First-principles data

crystal	space group	case	theory	remark	result
Sc4In2O9	P-3c1	Mg on In's site	r2SCAN with HSE06 band edges	further charges may be stable	number of unpaired spins in charge state 0 1; number of unpaired spins in charge state -1 0.00
AlIn3Sb4	No. 215	indium vacancy	r2SCAN+rVV10 with HSE06 band edges	further charges may be stable	number of unpaired spins in charge state +1 0.00; number of unpaired spins in charge state -2 1; number of unpaired spins in charge state -3 0.00
Cl2I2Ta	No. 71	interstitial hydrogen atom	r2SCAN+rVV10 with HSE06 band edges	further charges may be stable	number of unpaired spins in charge state +1 0.00; number of unpaired spins in charge state 0 1
Ba3F3N	No. 11	fluorine vacancy, at (0.65, 0.25, 0.61) on a 2e lattice site	r2SCAN with HSE06 band edges	further charges may be stable	number of unpaired spins in charge state +1 0.00; number of unpaired spins in charge state 0 1